Simulation summary

Compound  Space group  Theory  max. atomic-sphere spin moment m_s [μB]
Ba3MnN3  P63/m  r²SCAN  0.96
CmOCl  P4/nmm  r²SCAN  6.37
MnPd4Al5  P4/mmm  r²SCAN  3.33
RaMn2O4  P21/m  r2SCAN+U  3.34
BaOs2O6  P-31m  r²SCAN  1.16
CeIrIn  P-62m  r²SCAN  0.46
Cs2Cu2F7  C2/m  r²SCAN  0.37
CaMnIn4O8  R3m  r2SCAN+U  4.22